DFT results

CaBaNH in P6$_3$mc; PBEsol; E$_f$ -0.6 eV per atom
Pu$_2$LaTl$_3$S$_6$ in C2/m; r²SCAN+rVV10; energy above the convex hull 4 meV atom⁻¹; energy of cohesion 4.69 eV per atom; volumetric mass density 7.19 g/cm³
AuZr$_4$C$_3$ in P6$_3$/mmc; r2SCAN; reflection dip wavelength λ$_{dip}$ 440 nm; minimum reflectance of the dip 42 %
AlCo$_3$Fe$_2$ in Cmmm; r2SCAN; E$_f$ -0.3 eV per atom
Mg2ZnO3 in P4/mmm; r2SCAN; volumetric mass density 4.74 g/cm³; ΔE vs. competing phases 31 meV atom⁻¹; energy of cohesion 4.73 eV per atom
Cr$_3$NaS$_5$ in C2/m; r2SCAN; separation of the two highest valence bands in the VBM spin channel 0.00 eV
monolayer PdSe2 on Sn(101); r²SCAN+rVV10; energy per unit area to separate the interface into unrelaxed slabs 0.555 J m⁻²; equilibrium interlayer distance d$_{eq}$ 2.60 angstrom; WF of the contact 4.22 eV; vacuum level (VL) shift due to the added sheet 0.319 eV
Tl$_4$Y$_3$Li in R-3m; r2SCAN; Y 4d PDOS at E$_F$ (states/eV/Y atom) 0.55; Tl 6s PDOS at E$_F$ (states/eV/Tl atom) 0.048; Tl 6p PDOS at E$_F$ (states/eV/Tl atom) 0.29